Computed values

Q: What does r2SCAN meta-GGA give for MgHgSn2As3P [P1] (+2.25% biaxial strain in the (001) plane)?
A: The atomic volume is 28 Å³ per atom.

Q: What does r2SCAN meta-GGA give for AgAu5Zn3 [P63/mcm]?
A: The interband ε$_{2}$ at 0.5 eV is 81, the interband ε$_{2}$ at 0.75 eV is 18, the interband ε$_{2}$ at 1 eV is 11, the interband ε$_{2}$ at 1.25 eV is 13, the interband ε$_{2}$ at 1.5 eV is 12 and the interband ε$_{2}$ at 2 eV is 7.3.

Q: What does DFT (PBEsol) give for Nb$_{2}$Mn$_{3}$Sn [R$\bar{3}$m]?
A: The ΔE$_{f}$ is 0.0 eV per atom.

Q: What does PET-OMat-S (machine-learned potential) give for Co$_{2}$TiSi$_{2}$ [I4/mmm]?
A: The ΔE$_{f}$ is -0.6 eV per atom.

Q: What does r2SCAN meta-GGA give for Sr$_{4}$Ir$_{2}$In$_{3}$ [C2/m]?
A: The interband ε$_{2}$ at 0.5 eV is 45, the interband ε$_{2}$ at 0.75 eV is 32, the interband ε$_{2}$ at 1 eV is 33, the interband ε$_{2}$ at 1.25 eV is 23, the interband ε$_{2}$ at 1.5 eV is 16 and the interband ε$_{2}$ at 2 eV is 13.

Task: estimate the r2SCAN meta-GGA result for Zr$_{6}$MoRh [I4/mmm].
Answer: average Zr Bader charge 0.52 e, average Mo Bader charge -1.21 e and average Rh Bader charge -1.88 e

Q: What does r2SCAN meta-GGA give for monoclinic Cl₆Na₂Ru [P2₁/c]?
A: The maximum integrated spin magnetization within an atomic sphere is 1.34 μB and the energy by which the best altermagnetic configuration is favored over the best non-altermagnetic one is -0.9 meV per magnetic atom.

Task: estimate the r2SCAN+rVV10 result for CsMg4P3 [P4/mmm].
Answer: electron effective mass in the ab plane 0.35 m_0 and c-axis electron effective mass 0.42 m_0

Q: What does r2SCAN meta-GGA give for La$_{2}$TiVS$_{6}$ [P2$_{1}$/c]?
A: The size of the Ti NMR quadrupolar coupling C$_{Q}$ is 12.3 MHz, the maximum titanium nuclear quadrupole resonance (NQR) frequency is 2.42 MHz, the V$_{zz}$(V) is 1.33 ×10²¹ V/m², the V-site field-gradient asymmetry parameter is 0.65, the size of the V NMR quadrupolar coupling C$_{Q}$ is 1.67 MHz and the maximum vanadium nuclear quadrupole resonance (NQR) frequency is 0.343 MHz.

Q: What does r2SCAN meta-GGA give for Sc2GeSe4 [Fd-3m]?
A: The calculated lowest direct bandgap is 1.013 eV.

Q: What does r2SCAN meta-GGA give for B interstitial migration in wurtzite beryllium oxide (singly negative) (remark: this method missed its lab check)?
A: The barrier height for (0 0 1) in-plane migration is 0.82 eV.

Q: What does r2SCAN meta-GGA give for CsAg$_{2}$AsO$_{4}$ [I$\bar{4}$2m]?
A: The V$_{zz}$(As) is -0.88 ×10²¹ V/m², the As-site field-gradient asymmetry parameter is 0.00, the size of the As NMR quadrupolar coupling C$_{Q}$ is 6.61 MHz, the maximum arsenic nuclear quadrupole resonance (NQR) frequency is 3.31 MHz, the V$_{zz}$(O) is 11.8 ×10²¹ V/m² and the O-site field-gradient asymmetry parameter is 0.62.

Q: What does r2SCAN meta-GGA give for Ag$_{3}$Ga$_{2}$ [Pnma]?
A: The small-sphere absorption in water over the 400–700 nm range is 11 μm²/μm³ and the small-sphere absorption in water over the 700–1350 nm range is 2.0 μm²/μm³.

Q: What does r2SCAN meta-GGA give for K2Li4SbAs [Pmm2]?
A: The per-atom electron population of the occupied K(3p) states is 6.0, the band center ε_3p − E$_{VBM}$ of occupied K states is -14.93 eV, the per-atom electron population of the occupied Sb(5s) states is 1.7, the band center ε_5s − E$_{VBM}$ of occupied Sb states is -8.23 eV, the per-atom electron population of the occupied Sb(5p) states is 4.9 and the band center ε_5p − E$_{VBM}$ of occupied Sb states is -1.30 eV.

Q: What does GW (G0W0 from r2SCAN) give for K$_{15}$Sc$_{7}$Ir$_{8}$O$_{30}$ [C2/m] (start: r²SCAN)?
A: The calculated band-gap energy is 3.9 eV.

Task: estimate the r2SCAN+rVV10 result for FrAgPS$_{3}$ [C2/m].
Answer: atomic volume 29 Å³ per atom

Task: estimate the r2SCAN+rVV10 with HSE06 band edges result for a Ga antisite on the Cu site in CuGa$_{3}$As$_{2}$Te$_{2}$ [P$\bar{4}$m2] (at the chemical potential limit most favorable to the defect) (remark: further charges may be stable).
Answer: defect formation energy ΔH$_{D}$,q (q = +2, E$_{F}$ = E$_{V}$) 0.30 eV, defect formation energy ΔH$_{D}$,q (q = +1, E$_{F}$ = E$_{V}$) 1.20 eV and defect formation energy ΔH$_{D}$,q (q = 0, E$_{F}$ = E$_{V}$) 2.12 eV

Q: What does r2SCAN meta-GGA give for Sc$_{3}$MgS [Pm$\bar{3}$m]?
A: The atomic volume is 23 Å³ per atom.

Q: What does HSE06 hybrid DFT give for Zr on Hf's site in amorphous HfAl2O5 (mean over sites) (remark: this method missed its lab check; a learned potential made the glass; only 3 of 6 sites gave a value)?
A: The E$_{t}$ − E$_{V}$, vertical transition +1 → 0 is 2.45 eV and the vertical (Franck–Condon) +1 → 0 transition level below the CBM is 3.19 eV.

Task: estimate the DFT (PBEsol) result for AgHg$_{2}$GaTe$_{4}$ [I$\bar{4}$2m] (remark: doubtful).
Answer: Tr(κ$_{L}$)/3 at 300 K 1.269 W/(m·K) and lattice thermal conductivity κ$_{L}$ along c at 300 K 1.082 W/(m·K)

Task: estimate the r2SCAN+rVV10 result for ordered Cd$_{0.5}$Zn$_{0.5}$SnSb$_{2}$ [I$\bar{4}$].
Answer: ΔE$_{f}$ -0.1 eV per atom

Q: What does r2SCAN meta-GGA give for Pt$_{6}$Ge$_{5}$ [P2$_{1}$/m]?
A: The bulk modulus B is 165 GPa.

Q: What does r2SCAN meta-GGA give for CaB2C6 [Fmm2] (at 300 K)?
A: The lattice thermal conductivity κ$_{L}$ is 56 W/(m·K), the k$_{L}$ (no isotope scattering) is 63 W/(m·K), the κ$_{ph}$ with boundary scattering for 100 nm grains is 40 W/(m·K), the lattice thermal diffusivity α$_{L}$ is 35 mm²/s, the C$_{V}$ per unit volume is 1.60 MJ/(m³ K) and the heat-capacity-weighted anharmonic linewidth-to-frequency ratio in percent is 0.94.

Q: What does r2SCAN meta-GGA give for YbPtGe [Pnma]?
A: The bulk modulus B is 114 GPa.

Task: estimate the r2SCAN meta-GGA result for Ta$_{2}$WCu [P4/mmm] (remark: metallic, and in good metals electrons carry most of the heat).
Answer: B/G ratio 3.77, longitudinal speed of sound 4.33 km s⁻¹, transverse wave speed c$_{T}$ 1.92 km s⁻¹, average sound velocity 2.16 km s⁻¹, Debye temperature (Θ$_{D}$) 256 K and minimum phonon thermal conductivity 0.72 W/(m·K)

Q: What does isotropic Eliashberg theory in r2SCAN give for TiAl$_{4}$C$_{4}$ [P$\bar{3}$m1] (spin-orbit: if heavy)?
A: The r2SCAN superconducting transition temperature from isotropic Eliashberg theory including any spin-orbit correction is 0.0 K.

Task: estimate the r2SCAN meta-GGA result for SrLaInO$_{4}$ [Pca2$_{1}$].
Answer: energy above the convex hull 35 meV/atom, energy of cohesion 5.61 eV per atom and calculated density 6.15 g cm⁻³

Task: estimate the r2SCAN meta-GGA result for the (11$\bar{2}$3) CuBe$_{3}$AlO$_{5}$ surface [R$\bar{3}$m] (remark: may be polar).
Answer: E$_{surf}$ 1.7 J/m^2

Task: estimate the r2SCAN meta-GGA result for Cs$_{3}$AuO (cesium auride oxide) [P6$_{3}$/mmc].
Answer: ΔE$_{f}$ -0.9 eV per atom

Task: estimate the r2SCAN meta-GGA result for Y2FeCo [Amm2].
Answer: density of states at the Fermi level 0.79 per eV per atom

Task: estimate the HSE06 hybrid DFT result for the complex formed by Ca substituting for La and an Al vacancy in rhombohedral perovskite lanthanum aluminate (remark: a level of Ca_La–v_Al may be missing).
Answer: binding energy E$_{b}$ (positive if bound) for Ca$_{\mathrm{La}}^{-1}$ + V$_{\mathrm{Al}}^{-3}$ → (Ca$_{\mathrm{La}}$-V$_{\mathrm{Al}}$)$^{-4}$ -0.43 eV

Task: estimate the r2SCAN+U result for Cu$_{5}$Mn$_{2}$O$_{2}$(PO$_{4}$)$_{4}$ [C2].
Answer: per-atom electron population of the occupied Cu(3d) states 9.2, band center ε_3d − E$_{VBM}$ of occupied Cu states -3.90 eV, per-atom electron population of the occupied Mn(3d) states 4.9, band center ε_3d − E$_{VBM}$ of occupied Mn states -3.60 eV, per-atom electron population of the occupied P(3p) states 1.0 and band center ε_3p − E$_{VBM}$ of occupied P states -5.95 eV